Calculated properties

We ran r2SCAN+rVV10 on Ag1 Cl3 F1 K2 [Immm, no. 71] and found that its zz component of the F electric-field-gradient tensor in its principal axis system is 17.0 ×10²¹ V/m² and its quadrupole asymmetry parameter for fluorine is 0.03. When MnCu6Zn [C2/m] is calculated with r2SCAN, the zz component of the Mn electric-field-gradient tensor in its principal axis system is -0.64 ×10²¹ V/m², the quadrupole asymmetry parameter for manganese is 0.73, the magnitude of the Mn quadrupole coupling constant is 5.12 MHz, the highest Mn NQR frequency is 1.42 MHz, the zz component of the Zn electric-field-gradient tensor in its principal axis system is 0.72 ×10²¹ V/m² and the quadrupole asymmetry parameter for zinc is 0.12. When KLiY2Se4 [Cmcm] is calculated with r2SCAN+rVV10, the zz component of the K electric-field-gradient tensor in its principal axis system is 0.88 ×10²¹ V/m², the quadrupole asymmetry parameter for potassium is 0.00, the magnitude of the K quadrupole coupling constant is 1.29 MHz, the highest K NQR frequency is 0.645 MHz, the zz component of the Li electric-field-gradient tensor in its principal axis system is -0.064 ×10²¹ V/m² and the quadrupole asymmetry parameter for lithium is 0.83. When Ca2 H8 U1 [Immm, no. 71] is calculated with r2SCAN, the zz component of the Ca electric-field-gradient tensor in its principal axis system is 0.94 ×10²¹ V/m², the quadrupole asymmetry parameter for calcium is 0.01, the magnitude of the Ca quadrupole coupling constant is 0.929 MHz and the highest Ca NQR frequency is 0.199 MHz. When Co6 Ge1 Y12 [Im3̄, no. 204] is calculated with r2SCAN, the zz component of the Y electric-field-gradient tensor in its principal axis system is -5.10 ×10²¹ V/m², the quadrupole asymmetry parameter for yttrium is 0.16, the zz component of the Co electric-field-gradient tensor in its principal axis system is 6.21 ×10²¹ V/m², the quadrupole asymmetry parameter for cobalt is 0.80, the magnitude of the Co quadrupole coupling constant is 63.0 MHz and the highest Co NQR frequency is 12.6 MHz. When Mg4 Sb1 Sn1 [P4/mmm, no. 123] is calculated with r2SCAN, the zz component of the Mg electric-field-gradient tensor in its principal axis system is -0.46 ×10²¹ V/m², the quadrupole asymmetry parameter for magnesium is 0.88, the magnitude of the Mg quadrupole coupling constant is 2.21 MHz, the highest Mg NQR frequency is 0.597 MHz, the zz component of the Sn electric-field-gradient tensor in its principal axis system is 1.09 ×10²¹ V/m² and the quadrupole asymmetry parameter for tin is 0.00. When In2 Rh1 Sc1 [Cmcm, no. 63] is calculated with r2SCAN, the zz component of the Sc electric-field-gradient tensor in its principal axis system is 4.55 ×10²¹ V/m², the quadrupole asymmetry parameter for scandium is 0.51, the magnitude of the Sc quadrupole coupling constant is 24.2 MHz, the highest Sc NQR frequency is 5.05 MHz, the zz component of the Rh electric-field-gradient tensor in its principal axis system is -5.23 ×10²¹ V/m² and the quadrupole asymmetry parameter for rhodium is 0.58. We ran r2SCAN+rVV10 on Au1 Ba6 Pt2 [P3̄1m, no. 162] and found that its zz component of the Ba electric-field-gradient tensor in its principal axis system is 1.04 ×10²¹ V/m², its magnitude of the Ba quadrupole coupling constant is 5.95 MHz and its highest Ba NQR frequency is 3.02 MHz. We ran r2SCAN on Au2 Ge2 Mg1 Sr1 [P3̄m1, no. 164] and found that its zz component of the Mg electric-field-gradient tensor in its principal axis system is 0.51 ×10²¹ V/m², its quadrupole asymmetry parameter for magnesium is 0.00, its magnitude of the Mg quadrupole coupling constant is 2.44 MHz, its highest Mg NQR frequency is 0.731 MHz, its zz component of the Ge electric-field-gradient tensor in its principal axis system is 8.36 ×10²¹ V/m² and its quadrupole asymmetry parameter for germanium is 0.00. When Be17 Ta2 [R3̄m, no. 166] is calculated with r2SCAN, the zz component of the Ta electric-field-gradient tensor in its principal axis system is 2.33 ×10²¹ V/m², the quadrupole asymmetry parameter for tantalum is 0.00, the magnitude of the Ta quadrupole coupling constant is 178 MHz and the highest Ta NQR frequency is 38.2 MHz. We ran r2SCAN+rVV10 on Cd1 Cl1 Cs2 I3 [Immm, no. 71] and found that its zz component of the Cl electric-field-gradient tensor in its principal axis system is 12.3 ×10²¹ V/m², its quadrupole asymmetry parameter for chlorine is 0.11, its magnitude of the Cl quadrupole coupling constant is 24.3 MHz and its highest Cl NQR frequency is 12.2 MHz. When Cs3 Pa1 S8 [I4̄2m, no. 121] is calculated with r2SCAN+rVV10, the zz component of the Pa electric-field-gradient tensor in its principal axis system is -27.8 ×10²¹ V/m² and the quadrupole asymmetry parameter for protactinium is 0.00.